Computed values

PET-OMat-S (machine-learned potential) predicts that BeCN2 (I-42d) has a unit-cell volume (Z = 8) of 307.8 Å³ and a volume per atom of 9.618 Å³.
EAM (force field) predicts that Au4Cu (C2/m) has a volume of the unit cell of 156.0 Å³, a number of formula units Z of 2 and a volume per atom of 15.60 Å³.